| formula | space group | functional | remark | result |
|---|---|---|---|---|
| KNa3TcO5 | C2/m | DFT (r2SCAN) | - | unit-cell volume (Z = 4) 576.8 Å³ |
| Mg2CdZn3S6 | P3m1 | DFT (LDA) | - | volume of the unit cell 198.5 Å³; number of atoms in the cell 12 |
| Zr4P | Pm-3m | WC | - | cell volume (Z = 1) 115.1 Å³ |
| SrPtAl | Pnma | DFT (r2SCAN) | - | unit-cell volume 273.0 Å³; number of formula units Z 4 |
| FeAlTiO5 | Cmc2_1 | r2SCAN+U | - | cell volume V (Z = 4) 345.9 Å³; volume per atom 10.81 Å³ |
| YRhTe | F-43m | PET-OMAD-S (machine-learned potential) | - | unit cell volume (Z = 4) 267.7 Å³ |
| Sn4CGe3 | Amm2 | DFT-PBE | - | unit cell volume (16 atoms) 425.7 Å³; volume per atom 26.61 Å³ |
| TiMn2Al | Fm-3m | DFT-PBEsol | - | unit-cell volume 203.2 Å³; number of atoms in the cell 16; volume per atom 12.70 Å³ |
| GaP | R-3m | DFT-PBEsol | - | cell volume (hexagonal axes, 12 atoms) 241.9 Å³ |
| Mg2Ta2Sc | I4/mmm | DFT-PBEsol | - | unit-cell volume 195.8 Å³; number of atoms in the cell 10 |
| monoclinic Cu2SiS3 | Cc | PET-OMat-S (machine-learned potential) | - | cell volume (24 atoms) 427.3 Å³ |
| CsTaS3 | P212121 | DFT-PBEsol | - | volume of the unit cell (20 atoms) 543.4 Å³ |
| LiMnAu2 | Fm-3m | DFT (r2SCAN) | - | unit cell volume (Z = 4) 252.7 Å³; volume per atom 15.79 Å³ |
| YReNi4 | F-43m | DFT-PBEsol | - | unit-cell volume 316.2 Å³; number of formula units Z 4 |
| GaAl2F9 | P-3m1 | DFT-PBE | - | volume of the conventional unit cell (Z = 1) 152.3 Å³ |
| K2Br | P6_3/mmc | r2SCAN+rVV10 | - | cell volume V 286.7 Å³; number of formula units Z 2 |
| SnGe2SiSe8 | P-4 | DFT (r2SCAN) | - | unit cell volume 346.0 Å³; number of formula units Z 1 |
| Mg3Rh4B2 | P2/m | DFT (r2SCAN) | - | volume of the unit cell 116.9 Å³; number of atoms in the cell 9; volume per atom 12.99 Å³ |
| ReMn2 | Fd-3m | DFT-PBE | - | unit-cell volume (Z = 8) 287.0 Å³ |
| ZrNi3Ga2 | P6_3/mmc | DFT (r2SCAN) | - | conventional cell volume (Z = 2) 162.7 Å³; volume per atom 13.56 Å³ |
| VP2O7 | P2_1/c | r2SCAN+U | - | unit cell volume 211.6 Å³; number of atoms in the cell 20 |
| Rh3S8 | R-3 | DFT (r2SCAN) | - | volume of the conventional unit cell (hexagonal axes, 33 atoms) 551.4 Å³ |
| Cu3In | Pm-3m | MS2 | - | volume of the unit cell (4 atoms) 54.32 Å³; volume per atom 13.58 Å³ |
| t-ZrO2 | - | hybrid DFT (HSE06) | - | cell volume 67.02 Å³; number of atoms in the cell 6; volume per atom 11.17 Å³ |
| RbClF6 | R-3m | r2SCAN+D3(BJ)-ATM | - | volume of the conventional unit cell (hexagonal axes) 370.2 Å³; number of atoms in the cell 24 |
| TiSn3S4Te4 | C2/m | DFT (r2SCAN) | - | cell volume V 669.9 Å³; number of atoms in the cell 24 |
| ThIrIn | P-62m | DFT (r2SCAN) | - | unit-cell volume 204.4 Å³; number of formula units Z 3 |
| NbP | I4_1md | MACE-MPA-0 (machine-learned potential) | - | unit cell volume 124.3 Å³; number of atoms in the cell 8 |
| Sn2Si3GeSe12 | P1 | DFT (r2SCAN) | - | unit cell volume 510.5 Å³; number of formula units Z 1; volume per atom 28.36 Å³ |
| Rh5Fe | P4/mmm | DFT-PBEsol | not the ground state | unit cell volume (Z = 1) 78.81 Å³ |
| K3RbAg2Bi2 | Pm | DFT (r2SCAN) | - | cell volume (8 atoms) 294.6 Å³ |
| Ra2SrHf2O7 | I4/mmm | HISS+SOC | - | volume of the conventional unit cell 380.6 Å³; number of atoms in the cell 24 |